Computed values

According to DFT (r2SCAN), the 99Ru Mössbauer effect in Au$_{2}$La$_{6}$ORu in P2$_{1}$/c has an isomer shift against Ru metal (Ru) of 0.56 mm/s, a quadrupole coupling (Ru) of -0.12 mm/s, a field gradient Vzz (Ru) of -1.52 ×10²¹ V/m² and a field gradient's asymmetry (Ru) of 0.85.

At the DFT (r2SCAN) level, the 99Ru Mössbauer spectrum of KLa2RuO6 in P21/c shows an isomer shift against Ru metal (Ru) of 0.05 mm/s, a quadrupole coupling (Ru) of -0.27 mm/s, a field gradient Vzz (Ru) of -3.54 ×10²¹ V/m² and a field gradient's asymmetry (Ru) of 0.36.

At the DFT (r2SCAN) level, the 99Ru Mössbauer spectrum of Y4RuSn in C2/c shows an isomer shift against Ru metal (Ru) of 0.17 mm/s, a quadrupole coupling (Ru) of -0.94 mm/s, a field gradient Vzz (Ru) of -12.1 ×10²¹ V/m² and a field gradient's asymmetry (Ru) of 0.25.

At the DFT (r2SCAN) level, the 99Ru Mössbauer effect in Ca$_{2}$RuZn$_{6}$ in P-3m1 shows an isomer shift against Ru metal (Ru) of -0.39 mm/s, a quadrupole coupling (Ru) of 0.09 mm/s, a field gradient Vzz (Ru) of 1.15 ×10²¹ V/m² and a field gradient's asymmetry (Ru) of 0.00.

At the DFT (r2SCAN) level, the 99Ru Mössbauer spectrum of Sr2CeYCu2RuO10 in I4mm shows an isomer shift against Ru metal (Ru) of 0.02 mm/s, a quadrupole coupling (Ru) of -0.91 mm/s, a field gradient Vzz (Ru) of -11.7 ×10²¹ V/m² and a field gradient's asymmetry (Ru) of 0.00.

According to DFT (r2SCAN), the 99Ru Mössbauer effect in MnRh$_{4}$Ru in P4/mmm has an isomer shift against Ru metal (Ru) of -0.03 mm/s, a quadrupole coupling (Ru) of -0.09 mm/s and a field gradient's asymmetry (Ru) of 0.00.

According to DFT (r2SCAN), the 99Ru Mössbauer effect in Pt$_{5}$Rh$_{5}$Ru$_{2}$ in C2/m has an isomer shift against Ru metal (Ru) of -0.26 mm/s, a quadrupole coupling (Ru) of 0.10 mm/s, a field gradient Vzz (Ru) of 1.30 ×10²¹ V/m² and a field gradient's asymmetry (Ru) of 0.98.

At the DFT (r2SCAN) level, the 99Ru Mössbauer effect in B$_{2}$Ca$_{3}$Ni$_{6}$Ru in R-3m shows an isomer shift against Ru metal (Ru) of -0.05 mm/s, a quadrupole coupling (Ru) of -1.09 mm/s, a field gradient Vzz (Ru) of -14.1 ×10²¹ V/m² and a field gradient's asymmetry (Ru) of 0.00.

At the DFT (r2SCAN) level, the 99Ru Mössbauer effect in InPRu$_{2}$ in Pmmn shows an isomer shift against Ru metal (Ru) of -0.55 mm/s, a quadrupole coupling (Ru) of 0.51 mm/s, a field gradient Vzz (Ru) of 6.64 ×10²¹ V/m² and a field gradient's asymmetry (Ru) of 0.30.

At the DFT (r2SCAN) level, the 99Ru Mössbauer spectrum of Ru2TiIn in P4/mmm shows an isomer shift against Ru metal (Ru) of -0.36 mm/s, a quadrupole coupling (Ru) of -0.18 mm/s, a field gradient Vzz (Ru) of -2.34 ×10²¹ V/m² and a field gradient's asymmetry (Ru) of 0.00.

At the r2SCAN+rVV10 level, the 99Ru Mössbauer spectrum of KMgRuCl6 in P312 shows an isomer shift against Ru metal (Ru) of -0.66 mm/s, a quadrupole coupling (Ru) of 1.31 mm/s, a field gradient Vzz (Ru) of 17.0 ×10²¹ V/m² and a field gradient's asymmetry (Ru) of 0.69.

According to DFT (r2SCAN), the 99Ru Mössbauer effect in Ba$_{3}$Bi$_{2}$O$_{9}$Ru in P-1 has an isomer shift against Ru metal (Ru) of -0.02 mm/s, a quadrupole coupling (Ru) of 0.13 mm/s, a field gradient Vzz (Ru) of 1.72 ×10²¹ V/m² and a field gradient's asymmetry (Ru) of 0.17.

At the DFT (r2SCAN) level, the 99Ru Mössbauer effect in FeRuTaZn in F-43m shows an isomer shift against Ru metal (Ru) of -0.13 mm/s, a quadrupole coupling (Ru) of 0.02 mm/s, a field gradient Vzz (Ru) of 0.21 ×10²¹ V/m² and a field gradient's asymmetry (Ru) of 0.00.

According to DFT (r2SCAN), the 99Ru Mössbauer spectrum of SrAlRuO6 in P312 has an isomer shift against Ru metal (Ru) of 0.56 mm/s, a quadrupole coupling (Ru) of -1.18 mm/s, a field gradient Vzz (Ru) of -15.2 ×10²¹ V/m² and a field gradient's asymmetry (Ru) of 0.00.

According to DFT (r2SCAN), the 99Ru Mössbauer effect in RhRuScZr in P4mm has an isomer shift against Ru metal (Ru) of -0.06 mm/s, a quadrupole coupling (Ru) of 0.11 mm/s, a field gradient Vzz (Ru) of 1.43 ×10²¹ V/m² and a field gradient's asymmetry (Ru) of 0.00.

According to DFT (r2SCAN), the 99Ru Mössbauer effect in Lu$_{3}$O$_{7}$Ru in Amm2 has an isomer shift against Ru metal (Ru) of 0.11 mm/s, a quadrupole coupling (Ru) of 0.46 mm/s, a field gradient Vzz (Ru) of 6.00 ×10²¹ V/m² and a field gradient's asymmetry (Ru) of 0.27.

At the DFT (r2SCAN) level, the 99Ru Mössbauer effect in Fe$_{3}$RuV$_{4}$ in P4/mmm shows an isomer shift against Ru metal (Ru) of 0.35 mm/s, a quadrupole coupling (Ru) of 0.06 mm/s, a field gradient Vzz (Ru) of 0.78 ×10²¹ V/m² and a field gradient's asymmetry (Ru) of 0.00.

According to DFT (r2SCAN), the 99Ru Mössbauer effect in AlMgPtRu in F-43m has an isomer shift against Ru metal (Ru) of -0.58 mm/s and a quadrupole coupling (Ru) of 0.00 mm/s.